Computed values

PdPtBr4 (P-1) | HSE06+D3 | unit cell volume (6 atoms) 148.3 Å³ | volume per atom 24.72 Å³
potassium hexafluoromolybdate(III) (Ia-3) | r2SCAN | unit cell volume (80 atoms) 1501 Å³